DFT results

orthorhombic Yb3Rh3Ga8 (Immm, orthorhombic) / r2SCAN meta-GGA / hyperbolic bandwidth: 0.00 eV / average interband contribution to Im(ε) in the 800–2500 nm range: 44
monoclinic Ca2Rh2Zn3Ga (Cm, monoclinic) / r2SCAN meta-GGA / hyperbolic bandwidth: 0.00 eV / average interband contribution to Im(ε) in the 800–2500 nm range: 43
monoclinic Cu2Au3Ga2 (C2/m, monoclinic) / r2SCAN meta-GGA / hyperbolic bandwidth: 0.00 eV / average interband contribution to Im(ε) in the 800–2500 nm range: 49
monoclinic PtAl3 (P2_1/m, monoclinic) / r2SCAN meta-GGA / hyperbolic bandwidth: 0.00 eV / average interband contribution to Im(ε) in the 800–2500 nm range: 31
Ta4MnCo (I422) / r2SCAN meta-GGA / hyperbolic bandwidth: 0.00 eV / average interband contribution to Im(ε) in the 800–2500 nm range: 56
rhombohedral Sc8AsP3Se4 (R-3m, rhombohedral) / r2SCAN meta-GGA / hyperbolic bandwidth: 0.18 eV / average interband contribution to Im(ε) in the 800–2500 nm range: 4.0
Y2PtCu (Pmc21) / r2SCAN meta-GGA / hyperbolic bandwidth: 0.00 eV / average interband contribution to Im(ε) in the 800–2500 nm range: 42
tetragonal Sr4AgZn (P4/mmm, tetragonal) / r2SCAN meta-GGA / hyperbolic bandwidth: 0.00 eV / average interband contribution to Im(ε) in the 800–2500 nm range: 21
tetragonal Pa2MoSi2 (P4/mbm, tetragonal) / r2SCAN meta-GGA / hyperbolic bandwidth: 0.00 eV / average interband contribution to Im(ε) in the 800–2500 nm range: 52
tetragonal LaNi2GaSi (P4/nmm, tetragonal) / r2SCAN meta-GGA / hyperbolic bandwidth: 0.00 eV / average interband contribution to Im(ε) in the 800–2500 nm range: 30
Sr2PtAg (P21/m) / r2SCAN meta-GGA / hyperbolic bandwidth: 0.00 eV / average interband contribution to Im(ε) in the 800–2500 nm range: 14
rhombohedral Pd2AuSn4 (R-3m, rhombohedral) / r2SCAN meta-GGA / hyperbolic bandwidth: 0.00 eV / average interband contribution to Im(ε) in the 800–2500 nm range: 38
CaPd4AuSn2 (R-3m) / r2SCAN meta-GGA / hyperbolic bandwidth: 0.00 eV / average interband contribution to Im(ε) in the 800–2500 nm range: 25
monoclinic YCu2Sn2 (P2_1/m, monoclinic) / r2SCAN meta-GGA / hyperbolic bandwidth: 0.00 eV / average interband contribution to Im(ε) in the 800–2500 nm range: 30
orthorhombic Sc4AuSbO (Cmcm, orthorhombic) / r2SCAN meta-GGA / hyperbolic bandwidth: 0.00 eV / average interband contribution to Im(ε) in the 800–2500 nm range: 34
monoclinic Y6Sb3AsS2 (C2/m, monoclinic) / r2SCAN+rVV10 / hyperbolic bandwidth: 0.00 eV / average interband contribution to Im(ε) in the 800–2500 nm range: 2.6
orthorhombic Sr2PtSn6 (Amm2, orthorhombic) / r2SCAN meta-GGA / hyperbolic bandwidth: 0.04 eV / average interband contribution to Im(ε) in the 800–2500 nm range: 26
hexagonal ZrPdAl (P6_3/mmc, hexagonal) / r2SCAN meta-GGA / hyperbolic bandwidth: 0.00 eV / average interband contribution to Im(ε) in the 800–2500 nm range: 35
NbPd14Au (P4/mmm) / r2SCAN meta-GGA / hyperbolic bandwidth: 0.00 eV / average interband contribution to Im(ε) in the 800–2500 nm range: 65
Au3In2Sb2 (C2/m) / r2SCAN meta-GGA / hyperbolic bandwidth: 0.00 eV / average interband contribution to Im(ε) in the 800–2500 nm range: 45
tetragonal LaMg2AuGe (I4mm, tetragonal) / r2SCAN meta-GGA / hyperbolic bandwidth: 0.36 eV / average interband contribution to Im(ε) in the 800–2500 nm range: 23
hexagonal CaMg3Cu2 (P6/mmm, hexagonal) / r2SCAN meta-GGA / hyperbolic bandwidth: 0.00 eV / average interband contribution to Im(ε) in the 800–2500 nm range: 38
tetragonal Ca2Ni4Ge3P (P-4m2, tetragonal) / r2SCAN meta-GGA / hyperbolic bandwidth: 0.00 eV / average interband contribution to Im(ε) in the 800–2500 nm range: 37
orthorhombic YNiZn (Pnma, orthorhombic) / r2SCAN meta-GGA / hyperbolic bandwidth: 0.00 eV / average interband contribution to Im(ε) in the 800–2500 nm range: 43
orthorhombic Sc3Ag2Ga3 (Cmcm, orthorhombic) / r2SCAN meta-GGA / hyperbolic bandwidth: 0.00 eV / average interband contribution to Im(ε) in the 800–2500 nm range: 38
monoclinic Sc3MgO (Cm, monoclinic) / r2SCAN meta-GGA / hyperbolic bandwidth: 0.00 eV / average interband contribution to Im(ε) in the 800–2500 nm range: 32
orthorhombic La2ZnGe3 (Pmm2, orthorhombic) / r2SCAN meta-GGA / hyperbolic bandwidth: 0.00 eV / average interband contribution to Im(ε) in the 800–2500 nm range: 36
monoclinic BaMgIn11 (C2/m, monoclinic) / r2SCAN meta-GGA / hyperbolic bandwidth: 0.00 eV / average interband contribution to Im(ε) in the 800–2500 nm range: 87
BiTh2N2 (I4/mmm) / r2SCAN meta-GGA / hyperbolic bandwidth: 1.33 eV / average interband contribution to Im(ε) in the 800–2500 nm range: 1.6
BaAu4Zn6 (P-6m2) / r2SCAN meta-GGA / hyperbolic bandwidth: 0.00 eV / average interband contribution to Im(ε) in the 800–2500 nm range: 51
orthorhombic ordered Ga0.1875Al0.8125 (Amm2, orthorhombic) / r2SCAN meta-GGA / hyperbolic bandwidth: 0.00 eV / average interband contribution to Im(ε) in the 800–2500 nm range: 57
tetragonal Fe5IrPt2 (I4/mmm, tetragonal) / r2SCAN meta-GGA / hyperbolic bandwidth: 0.00 eV / average interband contribution to Im(ε) in the 800–2500 nm range: 31